DFT results

At the r²SCAN level, rhombohedral bismuth magnesium titanate (#146) shows an optical dielectric constant of 5.77, an ε<sub>ion</sub> of 34.9, a real part of the refractive index of 2.40, a n<sub>max</sub> − n<sub>min</sub> of 0.108, a normal-incidence reflectance below the band gap of 0.170 and an electronic polarisability of 18.5 Å³ per formula unit.
According to r²SCAN, monoclinic Pt<sub>5</sub>Y<sub>2</sub>B (#8) has a R at λ = 450 nm of 50 %, a R at λ = 550 nm of 54 %, a R at λ = 633 nm of 55 % and a R at λ = 650 nm of 55 %.
According to HSE06+D3, SiSSe (P21/c) (-2% uniaxial strain along [001]) has a longest S–neighbour distance in the first coordination sphere of 2.134 Å and an average Poisson strain of 0.612 %.
At the r2SCAN+U level, cubic Cu<sub>6</sub>BiO<sub>8</sub> (#225) shows a max. atomic-sphere spin moment m<sub>s</sub> of 0.64 μ_B and an E(best non-AM order) − E(best AM order) of -6.0 meV per magnetic atom.
According to HSE06 + spin-orbit coupling, electrons in quartz-type BAsO4 (P3121) has a Seebeck coefficient S at T = 900 K and doping concentration 1e+18 cm⁻³ of -573 μV/K, a Seebeck coefficient S at T = 900 K and doping concentration 1e+19 cm⁻³ of -376 μV/K, a Seebeck coefficient S at T = 900 K and doping concentration 1e+20 cm⁻³ of -188 μV/K and a Seebeck coefficient S at T = 900 K and doping concentration 1e+21 cm⁻³ of -45 μV/K.
According to r2SCAN+rVV10, molybdenum monocarbide (10-11) on top of GST(0001) has a smallest cross-interface atomic separation of 2.75 Å and a dipole potential step across the interface of -0.18 eV.
At the HSE level, cubic Ga<sub>2</sub>PtRu (#225) shows a computed VBM–CBM gap of 0.00 eV.
At the r²SCAN level, BaAg3Sn (Imma) shows a lightness (L*) of 80, a CIELAB red-green coordinate a* of 3, a CIELAB b* of 4 and a CIELAB chroma of 5.
At the r²SCAN level, La8Zn2Sn (C2/m) shows a R at λ = 450 nm of 62 %, a R at λ = 550 nm of 64 %, a R at λ = 633 nm of 65 % and a R at λ = 650 nm of 66 %.
At the r²SCAN level, Ti2CoCu (I4/mmm) (remark: doubtful; without LO-TO splitting) shows a maximum zone-center phonon frequency (no LO-TO splitting) of 280 1/cm.
According to r²SCAN, BaNbBiO6 (P312, trigonal) has a computed direct band gap of 1.880 eV.
According to r²SCAN, hexagonal CuTi<sub>6</sub>P<sub>2</sub> (#189) has a R at λ = 450 nm of 51 %, a R at λ = 550 nm of 53 %, a R at λ = 633 nm of 56 % and a R at λ = 650 nm of 56 %.
At the r²SCAN level, LiLa2AgO2S2 (P-4m2) shows an unsigned quadrupole coupling constant (QCC) of S of 5.67 MHz and a highest nuclear quadrupole resonance frequency of sulfur of 3.08 MHz.
At the r²SCAN level, monoclinic Pt<sub>6</sub>Co<sub>2</sub>Fe (#12) shows a Fe-site μ<sub>spin</sub> magnitude (incl. SOC) of 3.42 μ_B, a Co-site μ<sub>spin</sub> magnitude (incl. SOC) of 2.20 μ_B and a net spin moment with SOC of 9.28 μB per formula unit.
At the r²SCAN level, cubic ZnCuPt<sub>2</sub> (#225) shows a Pt 5d orbital occupancy per atom of 9.3, an occupied Pt 5d band centre relative to E<sub>F</sub> of -3.16 eV, a Cu 3d orbital occupancy per atom of 9.8, an occupied Cu 3d band centre relative to E<sub>F</sub> of -2.37 eV, a Zn 3d orbital occupancy per atom of 10 and an occupied Zn 3d band centre relative to E<sub>F</sub> of -7.22 eV.
According to r²SCAN, cubic Pb<sub>2</sub>NaIO<sub>6</sub> (#225) has an energy above the convex hull of 31 meV/atom, an E<sub>coh</sub> of 3.54 eV/atom, a mass per unit volume of 8.06 g cm⁻³ and a formation energy with SOC of -0.956 eV/atom.